## Pd2Si in #62
r²SCAN results
temperature coefficient of resistivity at 300 K: 0.36 % per K
ρ(77 K): 3.3 micro-ohm cm
300 K resistivity of a 8 nm line along the most conductive of the three axes: 41 micro-ohm cm
current-weighted carrier mean free path ℓ (300 K): 15 nm
Drude lifetime τD at T = 300 K: 15 fs
electronic thermal conductivity LσT at 300 K (Wiedemann–Franz): 41 W/(m·K)

## Ti3Ir2Ga3 in P-62m
r²SCAN results
temperature coefficient of resistivity at 300 K: 0.36 % per K
ρ(77 K): 13 micro-ohm cm
300 K resistivity of a 8 nm line along the most conductive of the three axes: 77 micro-ohm cm
current-weighted carrier mean free path ℓ (300 K): 4.9 nm
Drude lifetime τD at T = 300 K: 13 fs
electronic thermal conductivity LσT at 300 K (Wiedemann–Franz): 8.6 W/(m·K)